Calculated properties

1. hexagonal GaHf6P2 (P-62m, No. 189): r²SCAN (remark: metallic, and in good metals electrons carry most of the heat) bulk over shear modulus 1.72, longitudinal sound speed 4.66 km/s, transverse sound speed 2.67 km/s, mean sound speed 2.97 km/s, Debye temperature 334 K, minimum lattice thermal conductivity 0.80 W/(m K)